Calculated properties

We ran r²SCAN+rVV10 on orthorhombic I (No. 64) and found that its elastic constant (C44) is 29.2 GPa, its elastic constant (C55) is 3.9 GPa and its elastic constant (C66) is 7.4 GPa. When MoFeB (No. 62) is calculated with r²SCAN, the elastic constant (C11) is 480 GPa, the elastic constant (C12) is 231 GPa, the elastic constant (C13) is 151 GPa, the elastic constant (C22) is 437 GPa, the elastic constant (C23) is 153 GPa and the elastic constant (C33) is 416 GPa. When Rb2CeUN4 (P2/m) is calculated with r²SCAN, the elastic constant (C11) is 231 GPa, the elastic constant (C12) is 113 GPa, the elastic constant (C13) is 24.7 GPa, the elastic constant (C22) is 196 GPa, the elastic constant (C23) is 23.0 GPa and the elastic constant (C33) is 131 GPa. When CuNiF$_{5}$ (No. 2) is calculated with r²SCAN+U, the elastic constant (C24) is -2.7 GPa, the elastic constant (C25) is -2.8 GPa, the elastic constant (C26) is -11.0 GPa, the elastic constant (C34) is 0.0 GPa, the elastic constant (C35) is -26.8 GPa and the elastic constant (C36) is -7.0 GPa.